## bixbyite In2O3 (Ia-3), Si on In's site next to a vacancy of In
PBE0 results
remark: the host may rearrange around Si_In–v_In(+2); the host may rearrange around v_In(+1)
association energy (Si_{In}^{+1} + V_{In}^{+1} -> (Si_{In}–V_{In})^{+2}, positive = bound): 1.08 eV

## HfZrO4 (Pc), Ga on Hf's site next to La on Zr's site, an ordered alloy
hybrid DFT (HSE06) results
association energy (Fermi energy at mid-gap, positive = bound): 0.06 eV

## monoclinic ZrO2 (P21/c), F on O's site next to Nb on Zr's site
PBE0 results
association energy (F_{O}^{+1} + Nb_{Zr}^{+1} -> (F_{O}–Nb_{Zr})^{+2}, positive = bound): -0.30 eV
association energy (F_{O}^{+1} + Nb_{Zr}^{0} -> (F_{O}–Nb_{Zr})^{+1}, positive = bound): 0.01 eV
association energy (F_{O}^{+1} + Nb_{Zr}^{-1} -> (F_{O}–Nb_{Zr})^{0}, positive = bound): 0.37 eV